Computed values

Formula & Space group & Theory & Result \\
\hline
PbSe2Te2Zn3 & Cmm2, No. 35 & OFR2 & conventional cell volume (16 atoms) 439.4 Å³ \\
stannite copper cobalt tin sulfide & - & PBE0 & conventional cell volume 318.9 Å³; number of atoms in the cell 16; volume per atom 19.93 Å³ \\